Simulation summary

r2SCAN run on Ni5Pt in P4/mmm finished: bare intraband plasma frequency ħω_p = 6.94 eV, minimum unscreened ħω_p over polarizations = 6.25 eV, −Re(ε)/Im(ε) at a wavelength of 633 nm = 0.81, solar absorptance at zero transmittance = 25 %, visible light transmittance of a 10 nm film = 19 %, energy width ΔE of the hyperbolic window = 0.00 eV
r2SCAN run on AuNb5Pd4 in P4/mmm finished: bare intraband plasma frequency ħω_p = 5.89 eV, minimum unscreened ħω_p over polarizations = 5.12 eV, lowest-energy plasmon = 12.14 eV, −Re(ε)/Im(ε) at a wavelength of 633 nm = 0.72, solar absorptance at zero transmittance = 32 %, visible light transmittance of a 10 nm film = 25 %
r2SCAN run on Ge2Rh8Sn in Immm finished: bare intraband plasma frequency ħω_p = 3.50 eV, minimum unscreened ħω_p over polarizations = 3.30 eV, lowest-energy plasmon = 20.77 eV, −Re(ε)/Im(ε) at a wavelength of 633 nm = 0.36, solar absorptance at zero transmittance = 33 %, visible light transmittance of a 10 nm film = 16 %
r2SCAN run on B2Mg3Rh5 in P4/mbm finished: bare intraband plasma frequency ħω_p = 4.87 eV, minimum unscreened ħω_p over polarizations = 3.54 eV, lowest-energy plasmon = 17.12 eV, −Re(ε)/Im(ε) at a wavelength of 633 nm = 0.13, solar absorptance at zero transmittance = 39 %, visible light transmittance of a 10 nm film = 30 %
r2SCAN run on Pd3PtSb in C2/m finished: bare intraband plasma frequency ħω_p = 4.61 eV, minimum unscreened ħω_p over polarizations = 3.47 eV, −Re(ε)/Im(ε) at a wavelength of 633 nm = 0.34, solar absorptance at zero transmittance = 36 %, visible light transmittance of a 10 nm film = 28 %, energy width ΔE of the hyperbolic window = 0.00 eV
r2SCAN run on Cu2Pd5Sc in Pbam finished: bare intraband plasma frequency ħω_p = 4.11 eV, minimum unscreened ħω_p over polarizations = 3.30 eV, −Re(ε)/Im(ε) at a wavelength of 633 nm = 0.30, solar absorptance at zero transmittance = 37 %, visible light transmittance of a 10 nm film = 23 %, energy width ΔE of the hyperbolic window = 0.00 eV
r2SCAN run on AuIn3Mg3Ni2 in P-62m finished: bare intraband plasma frequency ħω_p = 4.73 eV, minimum unscreened ħω_p over polarizations = 4.45 eV, lowest-energy plasmon = 11.43 eV, −Re(ε)/Im(ε) at a wavelength of 633 nm = 0.04, solar absorptance at zero transmittance = 34 %, visible light transmittance of a 10 nm film = 18 %
r2SCAN run on In7Pt2Y in I4/mmm finished: bare intraband plasma frequency ħω_p = 5.27 eV, minimum unscreened ħω_p over polarizations = 4.36 eV, lowest-energy plasmon = 12.36 eV, −Re(ε)/Im(ε) at a wavelength of 633 nm = 0.17, solar absorptance at zero transmittance = 36 %, visible light transmittance of a 10 nm film = 20 %
r2SCAN run on B4MgMo in Immm finished: bare intraband plasma frequency ħω_p = 3.99 eV, minimum unscreened ħω_p over polarizations = 2.74 eV, −Re(ε)/Im(ε) at a wavelength of 633 nm = 0.11, solar absorptance at zero transmittance = 46 %, visible light transmittance of a 10 nm film = 42 %, energy width ΔE of the hyperbolic window = 0.00 eV
r2SCAN run on AuCa2Sn in P4/mmm finished: bare intraband plasma frequency ħω_p = 4.46 eV, minimum unscreened ħω_p over polarizations = 3.43 eV, lowest-energy plasmon = 11.13 eV, −Re(ε)/Im(ε) at a wavelength of 633 nm = 1.0, solar absorptance at zero transmittance = 35 %, visible light transmittance of a 10 nm film = 45 %
r2SCAN run on Au4Ca5 in P21/c finished: bare intraband plasma frequency ħω_p = 2.88 eV, minimum unscreened ħω_p over polarizations = 2.60 eV, −Re(ε)/Im(ε) at a wavelength of 633 nm = 1.1, solar absorptance at zero transmittance = 32 %, visible light transmittance of a 10 nm film = 46 %, mean imaginary part of the interband dielectric function from 800 to 2500 nm = 38
r²SCAN+rVV10 run on Bi2In2Sn in C2/m finished: bare intraband plasma frequency ħω_p = 8.31 eV, −Re(ε)/Im(ε) at a wavelength of 633 nm = 1.0, solar absorptance at zero transmittance = 18 %, visible light transmittance of a 10 nm film = 17 %, mean imaginary part of the interband dielectric function from 800 to 2500 nm = 34
r2SCAN run on Zr2PtSi2 in C2/m finished: bare intraband plasma frequency ħω_p = 2.88 eV, minimum unscreened ħω_p over polarizations = 2.71 eV, lowest-energy plasmon = 18.67 eV, solar absorptance at zero transmittance = 47 %, visible light transmittance of a 10 nm film = 24 %, energy width ΔE of the hyperbolic window = 0.00 eV
r2SCAN run on Au6ClInO8 in Fm-3m finished: bare intraband plasma frequency ħω_p = 2.03 eV, lowest-energy plasmon = 1.27 eV, energy width of the transparent range above the plasmon = 0.00 eV, solar absorptance at zero transmittance = 70 %, visible light transmittance of a 10 nm film = 83 %, mean imaginary part of the interband dielectric function from 800 to 2500 nm = 4.8
r2SCAN run on La2NiIr in Amm2 finished: bare intraband plasma frequency ħω_p = 4.47 eV, minimum unscreened ħω_p over polarizations = 3.74 eV, lowest-energy plasmon = 10.47 eV, solar absorptance at zero transmittance = 42 %, visible light transmittance of a 10 nm film = 19 %, energy width ΔE of the hyperbolic window = 0.00 eV
r2SCAN run on Pd5Pt5Zr2 in C2/m finished: bare intraband plasma frequency ħω_p = 3.28 eV, minimum unscreened ħω_p over polarizations = 3.02 eV, lowest-energy plasmon = 22.35 eV, solar absorptance at zero transmittance = 39 %, visible light transmittance of a 10 nm film = 16 %, energy width ΔE of the hyperbolic window = 0.00 eV
r2SCAN run on LaCu2Zn in R-3m finished: bare intraband plasma frequency ħω_p = 5.08 eV, minimum unscreened ħω_p over polarizations = 3.22 eV, lowest-energy plasmon = 11.96 eV, −Re(ε)/Im(ε) at a wavelength of 633 nm = 0.71, solar absorptance at zero transmittance = 36 %, visible light transmittance of a 10 nm film = 35 %
r2SCAN run on In2GaSn3 in Cmmm finished: bare intraband plasma frequency ħω_p = 8.85 eV, minimum unscreened ħω_p over polarizations = 7.66 eV, lowest-energy plasmon = 12.62 eV, −Re(ε)/Im(ε) at a wavelength of 633 nm = 1.8, solar absorptance at zero transmittance = 11 %, visible light transmittance of a 10 nm film = 10 %
r2SCAN run on LaRu2Sb2 in I4/mmm finished: bare intraband plasma frequency ħω_p = 3.55 eV, minimum unscreened ħω_p over polarizations = 2.71 eV, lowest-energy plasmon = 13.99 eV, solar absorptance at zero transmittance = 51 %, visible light transmittance of a 10 nm film = 29 %, energy width ΔE of the hyperbolic window = 0.00 eV
r²SCAN+rVV10 run on La4FeBi2 in I4/mmm finished: bare intraband plasma frequency ħω_p = 2.88 eV, minimum unscreened ħω_p over polarizations = 2.52 eV, lowest-energy plasmon = 10.49 eV, solar absorptance at zero transmittance = 54 %, visible light transmittance of a 10 nm film = 32 %, energy width ΔE of the hyperbolic window = 0.00 eV
r2SCAN run on Al2Au3Ba in Cmcm finished: bare intraband plasma frequency ħω_p = 3.52 eV, minimum unscreened ħω_p over polarizations = 2.94 eV, −Re(ε)/Im(ε) at a wavelength of 633 nm = 0.14, solar absorptance at zero transmittance = 41 %, visible light transmittance of a 10 nm film = 30 %, energy width ΔE of the hyperbolic window = 0.00 eV
r2SCAN run on Ca2Cu7Zn in P-4m2 finished: bare intraband plasma frequency ħω_p = 5.52 eV, minimum unscreened ħω_p over polarizations = 4.49 eV, lowest-energy plasmon = 8.08 eV, −Re(ε)/Im(ε) at a wavelength of 633 nm = 1.8, solar absorptance at zero transmittance = 24 %, visible light transmittance of a 10 nm film = 41 %
r2SCAN run on LaRhIrGe2 in I-4m2 finished: bare intraband plasma frequency ħω_p = 4.02 eV, minimum unscreened ħω_p over polarizations = 3.04 eV, lowest-energy plasmon = 14.79 eV, solar absorptance at zero transmittance = 48 %, visible light transmittance of a 10 nm film = 29 %, energy width ΔE of the hyperbolic window = 0.00 eV
r2SCAN run on Cr3FeTa4 in Pmmm finished: bare intraband plasma frequency ħω_p = 4.84 eV, minimum unscreened ħω_p over polarizations = 4.40 eV, lowest-energy plasmon = 22.51 eV, solar absorptance at zero transmittance = 42 %, visible light transmittance of a 10 nm film = 15 %, energy width ΔE of the hyperbolic window = 0.00 eV
r2SCAN run on Al2GaSrZn in Imm2 finished: bare intraband plasma frequency ħω_p = 4.68 eV, minimum unscreened ħω_p over polarizations = 3.07 eV, lowest-energy plasmon = 12.70 eV, solar absorptance at zero transmittance = 42 %, visible light transmittance of a 10 nm film = 17 %, energy width ΔE of the hyperbolic window = 0.00 eV
r2SCAN run on Ir3Sc2Ti in Cmmm finished: bare intraband plasma frequency ħω_p = 5.14 eV, minimum unscreened ħω_p over polarizations = 3.36 eV, lowest-energy plasmon = 12.98 eV, solar absorptance at zero transmittance = 43 %, visible light transmittance of a 10 nm film = 28 %, energy width ΔE of the hyperbolic window = 0.00 eV
r2SCAN run on Ag2Mg5Sc4 in P2/m finished: bare intraband plasma frequency ħω_p = 3.27 eV, minimum unscreened ħω_p over polarizations = 2.72 eV, lowest-energy plasmon = 11.33 eV, −Re(ε)/Im(ε) at a wavelength of 633 nm = 0.60, solar absorptance at zero transmittance = 34 %, visible light transmittance of a 10 nm film = 33 %
r2SCAN run on Al2Pd2Pt3 in C2/m finished: bare intraband plasma frequency ħω_p = 4.92 eV, minimum unscreened ħω_p over polarizations = 4.59 eV, −Re(ε)/Im(ε) at a wavelength of 633 nm = 0.25, solar absorptance at zero transmittance = 37 %, visible light transmittance of a 10 nm film = 24 %, energy width ΔE of the hyperbolic window = 0.00 eV
r2SCAN run on dysprosium disulfide in P4/nmm finished: bare intraband plasma frequency ħω_p = 5.47 eV, minimum unscreened ħω_p over polarizations = 0.19 eV, lowest-energy plasmon = 2.55 eV, energy width of the transparent range above the plasmon = 0.00 eV, −Re(ε)/Im(ε) at a wavelength of 633 nm = 0.35, solar absorptance at zero transmittance = 45 %
r2SCAN run on GaInRh in P-62m finished: bare intraband plasma frequency ħω_p = 4.42 eV, minimum unscreened ħω_p over polarizations = 3.91 eV, lowest-energy plasmon = 14.66 eV, −Re(ε)/Im(ε) at a wavelength of 633 nm = 0.47, solar absorptance at zero transmittance = 37 %, visible light transmittance of a 10 nm film = 28 %
r2SCAN run on ZrTiAuN in Cmcm finished: bare intraband plasma frequency ħω_p = 3.08 eV, minimum unscreened ħω_p over polarizations = 2.44 eV, lowest-energy plasmon = 13.95 eV, −Re(ε)/Im(ε) at a wavelength of 633 nm = 0.07, solar absorptance at zero transmittance = 43 %, visible light transmittance of a 10 nm film = 26 %
r2SCAN run on FeVZr in Imma finished: bare intraband plasma frequency ħω_p = 3.81 eV, minimum unscreened ħω_p over polarizations = 3.67 eV, lowest-energy plasmon = 9.33 eV, −Re(ε)/Im(ε) at a wavelength of 633 nm = 0.08, solar absorptance at zero transmittance = 40 %, visible light transmittance of a 10 nm film = 17 %